Rb$_2$K$_2$IrO$_4$ (C2/m, no. 12) | DFT-r2SCAN | cohesive energy with spin-orbit coupling 3.70 eV/atom
CdGe$_2$O$_5$ (P-1, no. 2) | DFT-r2SCAN | electron mass (at 10° from [1−10]) 0.25 m_e | electron mass (at 8° from [111]) 0.27 m_e | electron mass (at 13° from [11−1]) 0.29 m_e
Mo$_2$RhC (P6$_3$/mmc, no. 194) | DFT-r2SCAN | density 9.841 g/cm³ | mean distance to the nearest neighbour 2.256 Å | lattice constant a 3.012 Å | lattice constant c 13.18 Å | mean distance from the Mo site to its 3 nearest neighbours 2.090 Å
RhNi3Al4 (Im-3m) | PET-OMat-S (machine-learned potential) (remark: without LO-TO splitting) | highest zone-center phonon frequency 367 cm-1